Computed values

With r2SCAN+U, we obtain for trigonal U$_{2}$O$_{3}$ (uranium sesquioxide) [P$\bar{3}$m1] a density ρ of 11.16 g/cm³. Experimentally, Zn3P2 (P42/nmc) has a band gap of 1.5 eV (300 K, direct). With mTASK, we obtain for tetragonal zinc phosphide a computed bandgap energy of 1.1 eV.